crystal; space group; system; theory; remark; thermopower at 300 K for a doping level of 1e+18 cm⁻³ [uV/K]; thermopower at 300 K for a doping level of 1e+19 cm⁻³ [uV/K]; thermopower at 300 K for a doping level of 1e+20 cm⁻³ [uV/K]; thermopower at 300 K for a doping level of 1e+21 cm⁻³ [uV/K]
Ga2Ge2O7; #12; holes; r2SCAN with spin–orbit coupling; -; 706; 508; 316; 159
MgV2O6; C2/c; holes; r2SCAN with spin–orbit coupling; -; 670; 472; 277; 105
AuF; #11; electrons; HSE06 with spin–orbit coupling; -; -266; -395; -210; -70
SnGeTe2; R-3m; electrons; HSE06 with spin–orbit coupling; -; -296; -156; -98; -68
AlRhF6; #148; holes; HSE06 with spin–orbit coupling; The holes are so heavy that they may hop rather than move in bands, which the calculation assumes; 846; 648; 449; 249
La2MoO6; #121; holes; r2SCAN with spin–orbit coupling; -; 762; 564; 366; 171
Zn4V2O9; #4; electrons; r2SCAN with spin–orbit coupling; -; -661; -463; -264; -65